Calculated properties

Calculations on Y4Pd3PtBi4 (space group P-43m) with PET-OMat-S (machine-learned potential) yield a G_VRH of 39.63 GPa, a VRH Young's modulus of 101.3 GPa, an elastic stiffness constant C11 of 123.0 GPa, an elastic stiffness constant C12 of 52.88 GPa, an elastic stiffness constant C44 of 43.02 GPa and a polycrystalline Poisson's ratio ν (Hill average) of 0.279.